Computed values

crystal; space group; theory; logarithmic volume derivative of the magnetic moment; bulk modulus [GPa]
monoclinic Ba4LaPd3O12; C2/m; r²SCAN; 0.15; 100
tetragonal NiPd9In2; P4/mmm; r²SCAN; 1.07; 167
cubic Ni5PdSe8; F-43m; r²SCAN; 8.58; 92.4
VAs; Cmcm; r²SCAN; 1.44; 101
Fe2Al; Pnma; r²SCAN; 0.81; 141
Heusler Ni2MnGe; Fm-3m; r²SCAN; 0.50; 173
MnRh3Zn4; P4/mmm; r²SCAN; 0.52; 157
orthorhombic Ti4AlC2; Cmcm; r²SCAN; 4.21; 168
orthorhombic La5GaBi2; Pbam; r²SCAN+rVV10; 3.45; 45.5
tetragonal EuBi2; I41/amd; r²SCAN+rVV10; 0.04; 43.4
Ba3Mn2O6; I4/mmm; r²SCAN+U; 0.32; 102
tetragonal Pd8Pt; I4/mmm; r²SCAN; 1.54; 191
tetragonal FeSnRuO6; P42nm; r²SCAN+U; 0.29; 208
monoclinic CrTi2Te4; C2/m; r²SCAN; 0.26; 51.6
monoclinic ZrTiN; C2/m; r²SCAN; -4.96; 167
CaMnCoSi2; I-4m2; r²SCAN; 2.44; 86.4